At the HSE06+SOC level, valence-band holes in K₃Y(BO₃)₂ (No. 58) shows a Seebeck coefficient at 900 K and a carrier concentration of 1e+18 cm⁻³ of 741 μV/K, a Seebeck coefficient at 900 K and a carrier concentration of 1e+19 cm⁻³ of 543 μV/K, a Seebeck coefficient at 900 K and a carrier concentration of 1e+20 cm⁻³ of 346 μV/K and a Seebeck coefficient at 900 K and a carrier concentration of 1e+21 cm⁻³ of 155 μV/K. At the r²SCAN+SOC level, electron transport in CaZnGe (calcium zinc germanide) (No. 187) (remark: The undoped crystal's own electrons and holes change the coefficient by 10 μV/K or more up to 10²¹ per cm³ at 300 K, up to 10²¹ at 600 K and up to 10²¹ at 900 K, and the second set's often at heavier doping and lower temperature too. Those values, of which some even have their sign reversed, hang on the overlap, and on giving electrons and holes the same relaxation time. r2SCAN can close a real gap. HSE06 gives these bands no gap) shows a Seebeck coefficient at 900 K and a carrier concentration of 1e+18 cm⁻³ of 3 μV/K, a Seebeck coefficient at 900 K and a carrier concentration of 1e+19 cm⁻³ of 3 μV/K, a Seebeck coefficient at 900 K and a carrier concentration of 1e+20 cm⁻³ of 2 μV/K and a Seebeck coefficient at 900 K and a carrier concentration of 1e+21 cm⁻³ of -1 μV/K. According to HSE06+SOC, valence-band holes in Ba₄Zr₃TiO₁₂ (barium zirconium titanium oxide) (No. 123) has a Seebeck coefficient at 900 K and a carrier concentration of 1e+18 cm⁻³ of 847 μV/K, a Seebeck coefficient at 900 K and a carrier concentration of 1e+19 cm⁻³ of 649 μV/K, a Seebeck coefficient at 900 K and a carrier concentration of 1e+20 cm⁻³ of 450 μV/K and a Seebeck coefficient at 900 K and a carrier concentration of 1e+21 cm⁻³ of 253 μV/K. At the r²SCAN+SOC level, electron transport in Tl₃AsO₄ (No. 173) shows a Seebeck coefficient at 900 K and a carrier concentration of 1e+18 cm⁻³ of -712 μV/K, a Seebeck coefficient at 900 K and a carrier concentration of 1e+19 cm⁻³ of -514 μV/K, a Seebeck coefficient at 900 K and a carrier concentration of 1e+20 cm⁻³ of -321 μV/K and a Seebeck coefficient at 900 K and a carrier concentration of 1e+21 cm⁻³ of -142 μV/K. At the HSE06+SOC level, electrons in Na2GeS3 (P21/c) shows a Seebeck coefficient at 900 K and a carrier concentration of 1e+18 cm⁻³ of -632 μV/K, a Seebeck coefficient at 900 K and a carrier concentration of 1e+19 cm⁻³ of -436 μV/K, a Seebeck coefficient at 900 K and a carrier concentration of 1e+20 cm⁻³ of -253 μV/K and a Seebeck coefficient at 900 K and a carrier concentration of 1e+21 cm⁻³ of -106 μV/K. At the r²SCAN+SOC level, valence-band holes in γ-ZrNiH₃ (remark: The undoped crystal's own electrons and holes change the coefficient by 10 μV/K or more up to 10²¹ per cm³ at 300 K, up to 10²¹ at 600 K and up to 10²¹ at 900 K, and the second set's often at heavier doping and lower temperature too. Those values hang on the overlap, and on giving electrons and holes the same relaxation time. r2SCAN can close a real gap) shows a Seebeck coefficient at 900 K and a carrier concentration of 1e+18 cm⁻³ of 4 μV/K, a Seebeck coefficient at 900 K and a carrier concentration of 1e+19 cm⁻³ of 4 μV/K, a Seebeck coefficient at 900 K and a carrier concentration of 1e+20 cm⁻³ of 4 μV/K and a Seebeck coefficient at 900 K and a carrier concentration of 1e+21 cm⁻³ of 5 μV/K. According to r²SCAN+SOC, electron transport in Ba₅Bi₂O₂ (barium bismuth oxide) (No. 123) (remark: The undoped crystal's own electrons and holes change the coefficient by 10 μV/K or more up to 10¹⁸ per cm³ at 300 K, up to 10¹⁹ at 600 K and up to 10²⁰ at 900 K, and the second set's often at heavier doping and lower temperature too. Those values, of which some even have their sign reversed, hang on the gap, and on giving electrons and holes the same relaxation time. r2SCAN usually makes a gap too narrow. HSE06 gives these bands a gap of 0.16 eV) has a Seebeck coefficient at 900 K and a carrier concentration of 1e+19 cm⁻³ of -45 μV/K and a Seebeck coefficient at 900 K and a carrier concentration of 1e+20 cm⁻³ of -123 μV/K. At the HSE06+SOC level, valence-band holes in Zr₃TiS₈ (zirconium titanium sulfide) (No. 166) shows a Seebeck coefficient at 900 K and a carrier concentration of 1e+18 cm⁻³ of 719 μV/K, a Seebeck coefficient at 900 K and a carrier concentration of 1e+19 cm⁻³ of 530 μV/K, a Seebeck coefficient at 900 K and a carrier concentration of 1e+20 cm⁻³ of 333 μV/K and a Seebeck coefficient at 900 K and a carrier concentration of 1e+21 cm⁻³ of 145 μV/K. At the HSE06+SOC level, electrons in Ac2O3 (P-3m1) shows a Seebeck coefficient at 900 K and a carrier concentration of 1e+18 cm⁻³ of -565 μV/K, a Seebeck coefficient at 900 K and a carrier concentration of 1e+19 cm⁻³ of -373 μV/K, a Seebeck coefficient at 900 K and a carrier concentration of 1e+20 cm⁻³ of -224 μV/K and a Seebeck coefficient at 900 K and a carrier concentration of 1e+21 cm⁻³ of -145 μV/K. At the r²SCAN+SOC level, valence-band holes in Cu₃PO₄ (No. 164) (remark: The undoped crystal's own electrons and holes change the coefficient by 10 μV/K or more up to 10¹⁹ per cm³ at 600 K and up to 10²⁰ at 900 K, and the second set's often at heavier doping and lower temperature too. Those values, of which some even have their sign reversed, hang on the gap, and on giving electrons and holes the same relaxation time. r2SCAN usually makes a gap too narrow. HSE06 gives these bands a gap of 1.96 eV) shows a Seebeck coefficient at 900 K and a carrier concentration of 1e+18 cm⁻³ of -340 μV/K, a Seebeck coefficient at 900 K and a carrier concentration of 1e+19 cm⁻³ of -231 μV/K, a Seebeck coefficient at 900 K and a carrier concentration of 1e+20 cm⁻³ of 392 μV/K and a Seebeck coefficient at 900 K and a carrier concentration of 1e+21 cm⁻³ of 273 μV/K. According to HSE06+SOC, electron transport in Ca₃N₂ (calcium nitride) (No. 12) has a Seebeck coefficient at 900 K and a carrier concentration of 1e+18 cm⁻³ of -486 μV/K and a Seebeck coefficient at 900 K and a carrier concentration of 1e+19 cm⁻³ of -292 μV/K. According to HSE06+SOC, valence-band holes in YCu₄In intermetallic (No. 216) has a Seebeck coefficient at 900 K and a carrier concentration of 1e+18 cm⁻³ of 19 μV/K, a Seebeck coefficient at 900 K and a carrier concentration of 1e+19 cm⁻³ of 25 μV/K, a Seebeck coefficient at 900 K and a carrier concentration of 1e+20 cm⁻³ of 82 μV/K and a Seebeck coefficient at 900 K and a carrier concentration of 1e+21 cm⁻³ of 173 μV/K. At the HSE06+SOC level, holes in CaSn2O5 (P-1) shows a Seebeck coefficient at 900 K and a carrier concentration of 1e+18 cm⁻³ of 845 μV/K, a Seebeck coefficient at 900 K and a carrier concentration of 1e+19 cm⁻³ of 647 μV/K, a Seebeck coefficient at 900 K and a carrier concentration of 1e+20 cm⁻³ of 449 μV/K and a Seebeck coefficient at 900 K and a carrier concentration of 1e+21 cm⁻³ of 250 μV/K. At the HSE06+SOC level, electron transport in BaCa₂V₂O₈ (barium calcium vanadium oxide) (No. 148) (remark: The electrons are so heavy that they may hop rather than move in bands, which the calculation assumes) shows a Seebeck coefficient at 900 K and a carrier concentration of 1e+18 cm⁻³ of -857 μV/K, a Seebeck coefficient at 900 K and a carrier concentration of 1e+19 cm⁻³ of -658 μV/K, a Seebeck coefficient at 900 K and a carrier concentration of 1e+20 cm⁻³ of -460 μV/K and a Seebeck coefficient at 900 K and a carrier concentration of 1e+21 cm⁻³ of -262 μV/K. At the r²SCAN+SOC level, electron transport in Ca₂GeO₄ (No. 62) shows a Seebeck coefficient at 900 K and a carrier concentration of 1e+18 cm⁻³ of -541 μV/K, a Seebeck coefficient at 900 K and a carrier concentration of 1e+19 cm⁻³ of -344 μV/K and a Seebeck coefficient at 900 K and a carrier concentration of 1e+20 cm⁻³ of -162 μV/K. At the HSE06+SOC level, electron transport in Pb₄TiO₆ (lead titanium oxide) (No. 9) shows a Seebeck coefficient at 900 K and a carrier concentration of 1e+18 cm⁻³ of -678 μV/K, a Seebeck coefficient at 900 K and a carrier concentration of 1e+19 cm⁻³ of -479 μV/K, a Seebeck coefficient at 900 K and a carrier concentration of 1e+20 cm⁻³ of -282 μV/K and a Seebeck coefficient at 900 K and a carrier concentration of 1e+21 cm⁻³ of -92 μV/K.